DFT results

We ran PET-OMat-S (machine-learned potential) on Cu3O4 (space group I41/amd) (remark: doubtful: it relaxed to a cell whose proportions differ from the given one's by over 8%) and found that its volume of the conventional unit cell (Z = 4) is 311.0 Å³.

When Ta4CdC3 (space group P63/mmc) is calculated with r²SCAN, the conventional cell volume (Z = 2) is 213.4 Å³.